SnSiO$_{4}$ (space group I-4) | DFT (PBE) | unit-cell volume 222.2 Å³ | number of formula units Z 2 | volume per atom 18.52 Å³
TaCs2OBrF4 (space group I4mm) | WC | cell volume (Z = 2) 422.9 Å³
GaIn$_{2}$P$_{3}$ (space group P3m1) | rSCAN | unit cell volume 143.0 Å³ | number of atoms in the cell 6
Ni$_{2}$TaLaGe$_{2}$ (space group P-3m1) | DFT-LDA | cell volume (Z = 1) 101.4 Å³ | volume per atom 16.89 Å³
antifluorite lithium sulfide (space group Fm-3m) | PET-OMAD-S (machine-learned potential) | volume of the conventional unit cell (12 atoms) 180.6 Å³
Cs2U2SnTe6 (space group C2/m) | r2SCAN+rVV10 | cell volume V 942.5 Å³ | number of atoms in the cell 22
NbTa$_{2}$Si$_{6}$ (space group C222) | SevenNet-l3i5 (machine-learned potential) | unit-cell volume 265.1 Å³ | number of formula units Z 2 | volume per atom 14.73 Å³
AlGaN$_{2}$ (space group P3m1) | DFT (PBE) | volume of the unit cell 45.74 Å³ | number of formula units Z 1
Ba2SrCdGe4Si (space group Cm) | DFT (PBEsol) | conventional cell volume (18 atoms) 466.1 Å³
Zr$_{5}$Sc$_{12}$Y (space group C2/m) | r2SCAN meta-GGA | volume of the unit cell (Z = 2) 895.0 Å³
Ni$_{3}$Pt$_{3}$FePd (space group P-4m2) | PET-OMat-S (machine-learned potential) | conventional cell volume (8 atoms) 107.4 Å³ | volume per atom 13.42 Å³
barium monosilicide (BaSi) (space group Cmcm) | DFT (PBEsol) | cell volume (8 atoms) 242.8 Å³
HfV4O12 (space group R-3) | HSE06 hybrid DFT | volume of the unit cell (hexagonal axes) 1659 Å³ | number of atoms in the cell 102 | volume per atom 16.26 Å³
Ni$_{3}$Ba$_{2}$Sb$_{2}$O$_{2}$ (space group I4/mmm) | PET-OMat-S (machine-learned potential) (remark: doubtful: it relaxed to a cell whose proportions differ from the given one's by over 8%) | volume of the unit cell (18 atoms) 361.5 Å³ | volume per atom 20.08 Å³
elpasolite CLYC | PET-OMAD-S+D3(BJ) (machine-learned potential) | cell volume V (Z = 4) 1053 Å³
RuAgTlF$_{6}$ (space group C2) | r2SCAN meta-GGA | unit cell volume (18 atoms) 326.2 Å³
Nb$_{2}$Au$_{4}$TlKS$_{8}$ (space group Pm) | PBE0 | cell volume V (16 atoms) 451.0 Å³ | volume per atom 28.19 Å³
Sn$_{4}$S$_{3}$SeTe$_{4}$ (space group P3m1) | r2SCAN+rVV10 | volume of the unit cell 334.6 Å³ | number of atoms in the cell 12
Cd$_{6}$Si$_{5}$Sb$_{12}$ (space group I-43m) | r2SCAN meta-GGA | unit-cell volume (Z = 2) 1552 Å³ | volume per atom 33.75 Å³
SrPtAs2 (space group P21/c) | r2SCAN meta-GGA | unit-cell volume 200.4 Å³ | number of atoms in the cell 8
BaHoIO6 (space group P312) | r2SCAN meta-GGA | cell volume (Z = 1) 150.9 Å³ | volume per atom 16.77 Å³
C$_{22}$H$_{24}$S$_{2}$ (space group P-1) | HSE06+D3 | conventional cell volume (Z = 1) 449.7 Å³
SbP$_{3}$O$_{4}$F$_{4}$ (space group P1) | HSE06+D3(BJ) | volume of the conventional unit cell (12 atoms) 191.3 Å³
InB$_{2}$N$_{2}$P (space group P3m1) | DFT (PBEsol) | conventional cell volume (Z = 1) 65.80 Å³